Computed values

Calculations on MgGaSn4 [P21/c] with r2SCAN meta-GGA yield a Ga quadrupolar coupling magnitude of 12.6 MHz and a highest NQR transition frequency for Ga of 7.20 MHz.
Calculations on monoclinic Tl3Pr2TmTe6 [C2/m] with r²SCAN+rVV10 (remark: 4f levels left out) yield an E_above_hull of 5 meV/atom, a ρ of 7.17 g/cm3 and an energy of formation including the spin-orbit interaction of -1.196 eV per atom.
Calculations on P6222 TaGe2(0001) on P212121 As2O5(101) with r²SCAN+rVV10 (remark: this method failed a lab check: work of separation) yield a work of separation W_sep of 2.16 J/m2.
Calculations on the (010) surface of MgCd2S3 [Cmc21] with r²SCAN+rVV10 yield a specific surface energy of 0.60 J/m2.
Calculations on P63/mmc MgMoN2(10-12) on P63/mmc CuScO2(11-20) with r²SCAN+rVV10 yield a work of separation W_sep of 1.08 J/m2, a shortest film–substrate distance of 2.07 Å and an interface dipole Δ of 0.759 eV.
With EAM (force field), we obtain for B2 CoFe (remark: without LO-TO splitting) a maximum zone-center phonon frequency (no LO-TO splitting) of 289 cm-1.
With r²SCAN+rVV10, we obtain for InSiS3 [R-3] a shear modulus G of 21 GPa and a Young's modulus E of 53 GPa.
With r²SCAN with HSE06 band edges, we obtain for a Cd_Ag center in monoclinic AgSO3F [P21] (site 2a at 0.21 0.53 0.22, in the growth that favours it most) a formation energy at the VBM for charge state 0 of 2.69 eV and a formation energy at the VBM for charge state -1 of 5.92 eV.
Calculations on rhombohedral AgHf4N3 [R-3m] with r2SCAN meta-GGA yield a L* value of 83, a CIE 1976 a* coordinate of 6, a yellowness (b*) of -2 and a colour coordinate C* (CIELAB) of 6.
Calculations on hexagonal ScVC2 [P63/mmc] with r2SCAN meta-GGA yield a V/N of 10.6 A^3/atom.
With r2SCAN meta-GGA, we obtain for orthorhombic NaC3O3 [Fddd] a B/G ratio of 2.78, a longitudinal sound velocity of 4.39 km/s, a transverse wave speed cT of 2.17 km/s, a Debye-averaged speed of sound of 2.43 km/s, a ΘD of 322 K and an amorphous limit of the lattice thermal conductivity of 0.96 W/mK.
Calculations on tetragonal CoGa2S4 [I-42m] with r2SCAN meta-GGA yield a mean on-site interatomic force constant (IFC) for Co of 150 N/m, a mean on-site interatomic force constant (IFC) for Ga of 177 N/m and a mean on-site interatomic force constant (IFC) for S of 155 N/m.
Calculations on rhombohedral La3P2 [R-3m] with r²SCAN+rVV10 yield a highest spin moment in any atom-centred sphere of 0.25 μ_B.
With r2SCAN meta-GGA, we obtain for monoclinic KCu3S2 [C2/m] a root mean square displacement (RMSD) of K along the crystallographic a axis at 298 K of 0.138 Å, an rms displacement of K along the b axis at 298 K of 0.134 Å, a r.m.s. amplitude of thermal vibration of K along the c-axis at T = 298 K of 0.138 Å, a root mean square displacement (RMSD) of Cu along the crystallographic a axis at 298 K of 0.144 Å, an rms displacement of Cu along the b axis at 298 K of 0.143 Å and a r.m.s. amplitude of thermal vibration of Cu along the c-axis at T = 298 K of 0.139 Å.
With optB86b-vdW, we obtain for orthorhombic Nb2Ru5Ir [Amm2] (remark: doubtful: it includes the strain energy of another functional's geometry) a formation energy from the elements of -0.23 eV per atom.
With r2SCAN meta-GGA, we obtain for Sc4As2PS [P2/m] a DOS at the Fermi level of 0.23 per eV per atom.
Calculations on hexagonal La3Pd3Au2 [P-62m] with r2SCAN meta-GGA yield a reflectivity (450 nm) of 40 %, a reflectivity (550 nm) of 38 %, a reflectivity (633 nm) of 41 % and a reflectivity (650 nm) of 41 %.
Calculations on tetragonal ordered BaZr0.5Ti0.5N2 [P4mm] with r2SCAN meta-GGA yield a stiffness coefficient c11 of 175 GPa, a stiffness coefficient c12 of 121 GPa, a stiffness coefficient c13 of 71.7 GPa, a stiffness coefficient c33 of 126 GPa, a stiffness coefficient c44 of 36.6 GPa and a stiffness coefficient c66 of 114 GPa.
With r²SCAN+rVV10 shifted to the HSE06 gap, we obtain for triclinic C15H14N3O2Pd [P-1] a theoretical absorption edge offset above Eg of 0.06 eV, a threshold energy for direct absorption of 10 per micrometer of 2.77 eV, a 589 nm absorption coefficient due to k-conserving transitions of 0.00 per μm and an ideal PCE at 0.5 μm absorber thickness (direct transitions only) of 9.4 %.
Calculations on a neutral C vacancy in C20H24CuN18O8 [P-1] (site 2i at 0.42 0.74 0.35, C-rich) with r²SCAN+rVV10 yield an E_form of 0.13 eV.
Calculations on the random-alloy phase of Co0.75Zn0.25PtF6 [R-3] with r²SCAN+U yield an average magnitude of the local Co spin moment (atomic spheres) of 2.64 μ_B.
With r2SCAN meta-GGA, we obtain for tetragonal NdPdSb2 [P4/nmm] a Nd 5d partial density of states at the Fermi level per eV per Nd atom of 0.68, a Pd 4d partial density of states at the Fermi level per eV per Pd atom of 0.50, a Sb 5s partial density of states at the Fermi level per eV per Sb atom of 0.030 and a Sb 5p partial density of states at the Fermi level per eV per Sb atom of 0.54.
With r2SCAN meta-GGA, we obtain for BaB2O4 [Imma] a VB1–VB2 splitting of 0.09 eV.
With r2SCAN meta-GGA, we obtain for monoclinic Zn3SnF8 [Cm] a c-axis hole effective mass of 1.8 mₑ, a hole effective mass along [010] of 2.0 mₑ and a hole effective mass perpendicular to the bc plane of 41 mₑ.